Calculated properties

Compound, Symmetry, Case, Method, Surface energy [J/m2]
Cu2ZnSiTe2Se2(0 1 0) slab, Fmm2, "outermost layer half a layer of Cu2Te2, subsurface ZnSiSe2", r2SCAN, 0.54
Ca2MgAu(1 1 0) slab, P4/mmm, t_film = 5.1 Å, r2SCAN, 0.60